DFT results

When Sn<sub>2</sub>H<sub>3</sub>CPO<sub>3</sub>Cl<sub>2</sub> (P-1) is calculated with r²SCAN+rVV10, the tin phonon band centre is 105 cm^-1, the hydrogen phonon band centre is 1591 cm^-1, the carbon phonon band centre is 711 cm^-1, the phosphorus phonon band centre is 601 cm^-1, the oxygen phonon band centre is 473 cm^-1 and the chlorine phonon band centre is 139 cm^-1.
When Sr<sub>3</sub>MnN<sub>3</sub> (Cmcm) is calculated with r²SCAN, the strontium phonon band centre is 133 cm^-1, the manganese phonon band centre is 296 cm^-1 and the nitrogen phonon band centre is 405 cm^-1.